Computed values

In2ZnCo2Ti5 (P4/mbm) by DFT (r2SCAN) → E_above_hull 116 meV/atom, cohesive energy 4.13 eV per atom, density of states at the Fermi energy 0.64 per eV per atom, γ_bare 15.1 mJ/(mol K²), density ρ 6.68 g/cm^3
Mo8Nb (I4/mmm) by DFT (r2SCAN) → E_above_hull 2 meV/atom, cohesive energy 5.76 eV per atom, density of states at the Fermi energy 0.45 per eV per atom, γ_bare 9.45 mJ/(mol K²), density ρ 9.99 g/cm^3
Co2Hf5 (C2/c) by DFT (r2SCAN) → E_above_hull 78 meV/atom, cohesive energy 6.05 eV per atom, density of states at the Fermi energy 0.75 per eV per atom, γ_bare 12.46 mJ/(mol K²), density ρ 12.64 g/cm^3, heat of formation with spin-orbit effects included -0.166 eV per atom
In4Mg6Ba (P-6m2) by DFT (r2SCAN) → E_above_hull 9 meV/atom, cohesive energy 2.26 eV per atom, density of states at the Fermi energy 0.29 per eV per atom, γ_bare 7.5 mJ/(mol K²), density ρ 4.34 g/cm^3
In3Co2Y2 (C2/m) by DFT (r2SCAN) → E_above_hull 153 meV/atom, cohesive energy 3.85 eV per atom, density of states at the Fermi energy 0.52 per eV per atom, γ_bare 8.68 mJ/(mol K²), density ρ 7.18 g/cm^3
NbHf2Ge (P4/mmm) by DFT (r2SCAN) → E_above_hull 174 meV/atom, cohesive energy 6.12 eV per atom, density of states at the Fermi energy 0.74 per eV per atom, γ_bare 7.04 mJ/(mol K²), density ρ 11.47 g/cm^3, heat of formation with spin-orbit effects included -0.367 eV per atom
Mo3ZrHf2N6 (P-62m) by PBEsol+DMFT → γ 8.23 mJ/(mol K²)
PdNi3Y2P4 (P-4m2) by DFT (r2SCAN) → E_above_hull 45 meV/atom, cohesive energy 5.02 eV per atom, density of states at the Fermi energy 0.32 per eV per atom, γ_bare 7.6 mJ/(mol K²), density ρ 6.54 g/cm^3
amorphous Zr60Bi40 oxide by r2SCAN+rVV10 (remark: a learned potential made the glass) → S_vib(300 K) 2.72 k_B per atom, zero-point vibrational energy 60.5 meV/atom
W5Ti3 (Im-3m) by DFT-PBEsol → lowest zone-center optical phonon frequency (negative if imaginary) 115.5 cm⁻¹, mean linear thermal expansivity at 300 K 6.267 10⁻⁶/K, Grüneisen constant γ at 300 K 1.700, heat capacity at constant pressure (300 K) 195.76 J/(mol K), S at 298.15 K 267.68 J/(mol K)
ZnCo4(100) slab (I4/m), 8.3 Å film by PBEsol+DMFT → γ 97.85 mJ/(mol K²)
SmYCo (Immm), +1% biaxial strain in the (100) plane by PBEsol+DMFT → γ 9.870 mJ/(mol K²)
TiMnN2 (Pnma) by DFT (r2SCAN) → E_above_hull 1 meV/atom, cohesive energy 5.64 eV per atom, density of states at the Fermi energy 0.26 per eV per atom, γ_bare 2.44 mJ/(mol K²), density ρ 4.90 g/cm^3
SnCoCuS4 (Imma) by DFT (r2SCAN) → heat capacity at 50 K and constant volume 30.1 J/(mol K), heat capacity at 100 K and constant volume 79.8 J/(mol K), heat capacity at 200 K and constant volume 135.8 J/(mol K), heat capacity at 298 K and constant volume 154.7 J/(mol K), heat capacity at 600 K and constant volume 169.4 J/(mol K), heat capacity at 1000 K and constant volume 172.9 J/(mol K)
C12H8S4 (P-1) by r2SCAN+rVV10 → vibrational entropy at 50 K 38 J/(mol K), vibrational entropy at 100 K 94 J/(mol K), vibrational entropy at 200 K 190 J/(mol K), vibrational entropy at 298 K 274 J/(mol K), vibrational entropy at 600 K 499 J/(mol K), vibrational entropy at 1000 K 725 J/(mol K)
Sr2Pd2In (Immm) by DFT (r2SCAN) → E_above_hull 26 meV/atom, cohesive energy 3.52 eV per atom, density of states at the Fermi energy 0.46 per eV per atom, γ_bare 5.40 mJ/(mol K²), density ρ 6.47 g/cm^3
Zr2Al (I4/mcm) by DFT (r2SCAN) → E_above_hull 47 meV/atom, cohesive energy 5.35 eV per atom, density of states at the Fermi energy 0.94 per eV per atom, γ_bare 6.63 mJ/(mol K²), density ρ 5.51 g/cm^3 [experiment: Zr2Al (phase not stated): density 5.654 g/cm³ (X-ray density)]
GaSr6N5 (P6_3/mcm) by DFT (r2SCAN) → vibrational entropy at 50 K 34 J/(mol K), vibrational entropy at 100 K 113 J/(mol K), vibrational entropy at 200 K 250 J/(mol K), vibrational entropy at 298 K 349 J/(mol K), vibrational entropy at 600 K 544 J/(mol K), vibrational entropy at 1000 K 694 J/(mol K)
GaTi5Sb2 (I4/mcm) by DFT (r2SCAN) → vibrational entropy at 50 K 16.8 J/(mol K), vibrational entropy at 100 K 67.2 J/(mol K), vibrational entropy at 200 K 166.4 J/(mol K), vibrational entropy at 298 K 237.6 J/(mol K), vibrational entropy at 600 K 371.2 J/(mol K), vibrational entropy at 1000 K 472.0 J/(mol K)
SnAlZr4 (I422) by DFT (r2SCAN) → E_above_hull 44 meV/atom, cohesive energy 5.39 eV per atom, density of states at the Fermi energy 0.78 per eV per atom, γ_bare 10.98 mJ/(mol K²), density ρ 6.44 g/cm^3, heat of formation with spin-orbit effects included -0.456 eV per atom
SnPdNiZr (F-43m) by DFT (r2SCAN) → E_above_hull 118 meV/atom, cohesive energy 5.01 eV per atom, density of states at the Fermi energy 0.46 per eV per atom, γ_bare 4.32 mJ/(mol K²), density ρ 9.30 g/cm^3, heat of formation with spin-orbit effects included -0.584 eV per atom
B2 BePd (Pm-3m) by DFT (r2SCAN) → E_above_hull 0.0 meV/atom, cohesive energy 4.53 eV per atom, density of states at the Fermi energy 0.46 per eV per atom, γ_bare 2.20 mJ/(mol K²), density ρ 8.62 g/cm^3 [experiment: density 8.54 g/cm³ (X-ray density)]
WCo2Zn (P4/mmm) by PBEsol+DMFT → γ 8.784 mJ/(mol K²)
ScY2B6 (Pbam) by DFT (r2SCAN) → E_above_hull 93 meV/atom, cohesive energy 6.12 eV per atom, density of states at the Fermi energy 0.35 per eV per atom, γ_bare 7.47 mJ/(mol K²), density ρ 4.57 g/cm^3
Ga2ZnIr2TiLi2 (P-4m2) by DFT (r2SCAN) → E_above_hull 4 meV/atom, cohesive energy 4.26 eV per atom, density of states at the Fermi energy 0.51 per eV per atom, γ_bare 9.52 mJ/(mol K²), density ρ 9.81 g/cm^3, heat of formation with spin-orbit effects included -0.598 eV per atom
InAu6 (R-3) by DFT (r2SCAN) → E_above_hull 66 meV/atom, cohesive energy 3.29 eV per atom, density of states at the Fermi energy 0.31 per eV per atom, γ_bare 5.04 mJ/(mol K²), density ρ 16.88 g/cm^3, heat of formation with spin-orbit effects included -0.012 eV per atom
amorphous La59Ti28Al8Hf5 oxide by r2SCAN+rVV10 (remark: a learned potential made the glass) → S_vib(300 K) 2.69 k_B per atom, zero-point vibrational energy 61.3 meV/atom
Zr6NiTe2 (P-62m) by DFT (r2SCAN) → E_above_hull 0.0 meV/atom, cohesive energy 5.47 eV per atom, density of states at the Fermi energy 0.50 per eV per atom, γ_bare 10.62 mJ/(mol K²), density ρ 7.47 g/cm^3, heat of formation with spin-orbit effects included -0.653 eV per atom
InZnIr2Co2Zr2 (P-4m2) by DFT (r2SCAN) → E_above_hull 65 meV/atom, cohesive energy 5.38 eV per atom, density of states at the Fermi energy 0.28 per eV per atom, γ_bare 5.28 mJ/(mol K²), density ρ 11.38 g/cm^3, heat of formation with spin-orbit effects included -0.506 eV per atom
RuMo3V6 (P2_1/m) by DFT (r2SCAN) → E_above_hull 14 meV/atom, cohesive energy 5.33 eV per atom, density of states at the Fermi energy 0.61 per eV per atom, γ_bare 14.5 mJ/(mol K²), density ρ 8.32 g/cm^3
Ba4O3F2 (C2/m) by DFT (r2SCAN) → heat capacity at 50 K and constant volume 71.1 J/(mol K), heat capacity at 100 K and constant volume 140.4 J/(mol K), heat capacity at 200 K and constant volume 193.5 J/(mol K), heat capacity at 298 K and constant volume 208.8 J/(mol K), heat capacity at 600 K and constant volume 220.5 J/(mol K), heat capacity at 1000 K and constant volume 223.2 J/(mol K)
SrLa(AsO4)2 (I-4) by DFT (r2SCAN) → E_above_hull 103 meV/atom, cohesive energy 5.10 eV per atom, density of states at the Fermi energy 0.63 per eV per atom, γ_bare 17.8 mJ/(mol K²), density ρ 5.13 g/cm^3